Task: estimate the r2SCAN meta-GGA result for LaRh₂Sn₂ in No. 129.
Answer: mean interband ε2 from 800 to 2500 nm 36

Q: What does r2SCAN meta-GGA give for Ni₄IrPt₅ in No. 123?
A: The interband ε2 (0.5 eV) is 138, the interband ε2 (0.75 eV) is 76, the interband ε2 (1 eV) is 53, the interband ε2 (1.25 eV) is 42, the interband ε2 (1.5 eV) is 37 and the interband ε2 (2 eV) is 23.

Q: What does revTPSS give for SiGe in Amm2 (+1.5% shear strain between [100] and [001])?
A: The theoretical band gap is 0.30 eV.
As measured, Si0.5Ge0.5 (alloy, amorphous) has an optical gap of 1.45 eV (film, hydrogenated a-Si,Ge:H, about 50 at.% Ge, glow discharge, Tauc plot).

Q: What does r2SCAN+rVV10 give for ThBr₃Cl in No. 12?
A: The formation energy is -2.08 eV/atom.

Task: estimate the r2SCANh result for PbS in No. 130.
Answer: theoretical band gap 1.88 eV
In the lab, PbS (NaCl type, Fm-3m) shows a band gap of 0.42 eV.

Task: estimate the B3PW91 result for ordered InP₀.₅As₀.₅ in No. 122.
Answer: theoretical band gap 1.10 eV

Task: estimate the r2SCAN meta-GGA result for CaBiGaB₂O₇ in No. 35 (remark: signs depend on the cell's orientation).
Answer: electrons' part of the Pockels coefficient (r51) -0.48 pm/V, electrons' part of the Pockels coefficient (r13) -0.47 pm/V, electrons' part of the Pockels coefficient (r42) 0.10 pm/V, electrons' part of the Pockels coefficient (r23) 0.10 pm/V and electrons' part of the Pockels coefficient (r33) 0.13 pm/V

Task: estimate the r2SCAN meta-GGA result for Y2NiGa3 in Cm.
Answer: elastic constant (C11) 159 GPa, elastic constant (C12) 56.3 GPa, elastic constant (C13) 38.5 GPa, elastic constant (C22) 164 GPa, elastic constant (C23) 70.0 GPa and elastic constant (C33) 152 GPa

Task: estimate the HSE06 hybrid DFT result for ordered Cd₀.₁₂₅Zn₀.₈₇₅Se in No. 216.
Answer: theoretical band gap with spin-orbit coupling 2.08 eV

Task: estimate the r2SCAN meta-GGA result for Ca₂Ni₄GaSn₃ in No. 115.
Answer: electrons per atom (filled shells, Ni 3d) 9.0, band centre from the Fermi level (filled shells, Ni 3d) -1.76 eV, electrons per atom (filled shells, Ga 4s) 1.4, band centre from the Fermi level (filled shells, Ga 4s) -6.35 eV, electrons per atom (filled shells, Ga 4p) 2.5 and band centre from the Fermi level (filled shells, Ga 4p) -3.02 eV

Task: estimate the PET-OMAD-S (machine-learned potential) result for TiZn2Sn in P4/mmm.
Answer: formation energy -0.25 eV/atom

Q: What does HSE06 hybrid DFT give for a titanium self-interstitial in a-O₆₆.₆₇Ti₃₃.₃₃ (average over sites) (remark: this method failed its lab check; a learned potential made the glass; the carrier often lies away from the defect)?
A: The transition level above valence band (+3/+2) is 3.56 eV, the transition level below conduction band (+3/+2) is 0.68 eV, the transition level above valence band (+2/+1) is 3.28 eV and the transition level below conduction band (+2/+1) is 0.96 eV.